DFT results

## Ta3SiC4 (space group #215)
r²SCAN results
unit cell volume: 105.4 Å³
number of formula units Z: 1
volume per atom: 13.18 Å³

## Mg4Ag5Sn (space group #123)
GGA-PBEsol results
volume of the unit cell (Z = 1): 183.6 Å³